DFT results

Calculations on GeNb2O5 [P1] with the learned potential PET-MAD, at its own relaxed structure and not DFT's yield a volume in a learned potential, at its own relaxed structure of 14.67 Å³ per atom, a formation energy in a learned potential, at its own relaxed structures of -2.428 eV per atom and an energy above rivals in a learned potential, at its own relaxed structures of 92 meV per atom.

Calculations on La8Rh13C6 [P1] with the learned potential PET-MAD, at its own relaxed structure and not DFT's yield a volume in a learned potential, at its own relaxed structure of 17.72 Å³ per atom, a formation energy in a learned potential, at its own relaxed structures of -0.454 eV per atom and an energy above rivals in a learned potential, at its own relaxed structures of 154 meV per atom.

Calculations on AgScMoO5 [P2_1/c] with the learned potential PET-MAD, at its own relaxed structure and not DFT's yield a volume in a learned potential, at its own relaxed structure of 12.94 Å³ per atom, a formation energy in a learned potential, at its own relaxed structures of -2.273 eV per atom and an energy above rivals in a learned potential, at its own relaxed structures of 59 meV per atom.